DFT results

Crystal, Symmetry, Theory, Remark, Highest zone-center phonon [cm⁻¹]
MgAuAl4, C2/m, HSE, without LO-TO splitting, 333